DFT results

With r²SCAN, we obtain for Be1 K1 Li1 S2 in I-4m2 an E above hull of 45 meV atom⁻¹, an E_coh of 3.76 eV/atom and a theoretical density of 2.17 g/cc.

With r²SCAN, we obtain for As1 Ga1 O6 Zn2 in C2/c an E above hull of 37 meV atom⁻¹, an E_coh of 4.23 eV/atom and a theoretical density of 5.89 g/cc.

Calculations on Ga1 In1 La4 in C2/m with r²SCAN yield an E above hull of 49 meV atom⁻¹, an E_coh of 3.94 eV/atom and a theoretical density of 6.64 g/cc.

With r2SCAN+rVV10, we obtain for C12H12Cl2N2Zn in P21/m an E above hull of 150 meV atom⁻¹, an E_coh of 4.84 eV/atom and a theoretical density of 1.71 g/cc.